| Compound | Symmetry | Functional | K_0 [GPa] |
|---|---|---|---|
| NbNi | #166 | r²SCAN | 209 |